Calculated properties

Zr3Mn4Ge4 (space group Immm) | r2SCAN meta-GGA | Ge 4p PDOS per atom integrated over occupied states: 3.3 | mean energy of the filled germanium 4p states measured from the Fermi level: -3.50 eV